| Crystal | Symmetry | System | experimental value | Theory | Result |
|---|---|---|---|---|---|
| Sc4TaTiCo6 | I4/mmm | - | - | PBEsol+DMFT | Sommerfeld coefficient 48.20 mJ/(mol K²) |
| Ba2AlSnTe5 | Cmc21 | - | - | r²SCAN+rVV10 | energy above the convex hull 36 meV atom⁻¹; cohesive energy per atom 3.84 eV per atom; electronic density of states at the Fermi level N(EF) 0.35 per eV per atom; γ_bare 7.38 mJ/(mol K²); calculated density 5.54 g/cm³; E_form (SOC) -1.149 eV per atom |
| CuGaCr4Se8 | F-43m | - | - | DFT (r2SCAN) | heat capacity Cv at 50 K 85 J/(mol K); heat capacity Cv at 100 K 209 J/(mol K); heat capacity Cv at 200 K 301 J/(mol K); heat capacity Cv at 298 K 326 J/(mol K); heat capacity Cv at 600 K 343 J/(mol K); heat capacity Cv at 1000 K 347 J/(mol K) |
| Sr5B4TeO14 | P4/mnc | - | - | DFT (r2SCAN) | heat capacity Cv at 50 K 91 J/(mol K); heat capacity Cv at 100 K 197 J/(mol K); heat capacity Cv at 200 K 331 J/(mol K); heat capacity Cv at 298 K 410 J/(mol K); heat capacity Cv at 600 K 521 J/(mol K); heat capacity Cv at 1000 K 566 J/(mol K) |
| NbNi2 | I4/mmm | - | - | DFT (r2SCAN) | energy above the convex hull 32 meV atom⁻¹; cohesive energy per atom 5.48 eV per atom; electronic density of states at the Fermi level N(EF) 0.46 per eV per atom; γ_bare 3.27 mJ/(mol K²); calculated density 8.96 g/cm³ |
| Ca3Pd4Si2 | C2/m | - | - | DFT (r2SCAN) | energy above the convex hull 63 meV atom⁻¹; cohesive energy per atom 4.33 eV per atom; electronic density of states at the Fermi level N(EF) 0.38 per eV per atom; γ_bare 8.01 mJ/(mol K²); calculated density 5.48 g/cm³ |
| YTiCu | P4/nmm | on the lattice of YScCu | - | PBEsol+DMFT | Sommerfeld coefficient 9.357 mJ/(mol K²) |
| Ag2GeS3 | Cmc2_1 | element: Ag | standard entropy 239.1 J/(mol K) (298 K, EMF) | r²SCAN, harmonic | upper-to-lower edge frequency ratio of the lowest phonon band gap (r2SCAN, 1 if no gap) 1.15; r2SCAN zero-point vibrational energy 33.0 meV atom⁻¹; r²SCAN-calculated S_vib at 298 K 228.0 J/(mol K); r2SCAN Ag-projected mean phonon frequency ⟨ω⟩ 65 cm-1; Ag-sublattice mean force constant at the r2SCAN level 43 N/m; square root of the one-axis MSD of silver atoms at 0 K calculated with the r²SCAN functional 0.0596 Å |
| LiCaVF6 | P312 | - | - | r²SCAN+U | phonon entropy Sph(50 K) 11.7 J/(mol K); phonon entropy Sph(100 K) 49.5 J/(mol K); phonon entropy Sph(200 K) 134.1 J/(mol K); phonon entropy Sph(298 K) 203.4 J/(mol K); phonon entropy Sph(600 K) 345.6 J/(mol K); phonon entropy Sph(1000 K) 456.3 J/(mol K) |
| Ba3PtSe2 | Immm | - | - | r²SCAN+rVV10 | phonon entropy Sph(50 K) 57.6 J/(mol K); phonon entropy Sph(100 K) 135.6 J/(mol K); phonon entropy Sph(200 K) 231.0 J/(mol K); phonon entropy Sph(298 K) 289.2 J/(mol K); phonon entropy Sph(600 K) 393.0 J/(mol K); phonon entropy Sph(1000 K) 469.2 J/(mol K) |
| La3Ag2Zn3 | Cmcm | - | - | DFT (r2SCAN) | energy above the convex hull 25 meV atom⁻¹; cohesive energy per atom 3.07 eV per atom; electronic density of states at the Fermi level N(EF) 0.97 per eV per atom; γ_bare 18.32 mJ/(mol K²); calculated density 7.03 g/cm³ |
| Sc2PdPt | Fm-3m | - | - | DFT (r2SCAN) | energy above the convex hull 0.0 meV atom⁻¹; cohesive energy per atom 5.59 eV per atom; electronic density of states at the Fermi level N(EF) 0.56 per eV per atom; γ_bare 5.32 mJ/(mol K²); calculated density 9.16 g/cm³; E_form (SOC) -1.124 eV per atom |